| compound | space group | theory | reflectance (450 nm) [%] | reflectance (550 nm) [%] | reflectance (633 nm) [%] | reflectance (650 nm) [%] |
|---|---|---|---|---|---|---|
| LaNi₂Pt | #166 | DFT (r2SCAN) | 49 | 51 | 53 | 54 |
| Ni3GaAl2 | P4/mmm | DFT (r2SCAN) | 46 | 37 | 32 | 33 |
| Ca8NiAu2 | C2/m | DFT (r2SCAN) | 62 | 65 | 66 | 66 |
| ScZnInSn | #47 | DFT (r2SCAN) | 59 | 67 | 69 | 69 |
| CoNiAs | #62 | DFT (r2SCAN) | 46 | 55 | 55 | 55 |
| Mg₆Ag₅In | #71 | DFT (r2SCAN) | 84 | 82 | 79 | 78 |
| Y₂Ni₃Ga₆ | #189 | DFT (r2SCAN) | 48 | 44 | 55 | 56 |
| BaSrAuGe₂Si | #69 | DFT (r2SCAN) | 40 | 45 | 44 | 43 |